With DFT (PBE), we obtain for ordered Mg$_{0.25}$Zn$_{0.75}$O (space group Pm$\bar{3}$m) (remark: doubtful: it includes the strain energy of another functional's geometry) an energy of mixing from MgO and ZnO in the Fm-3m structure of -9.883 meV/atom.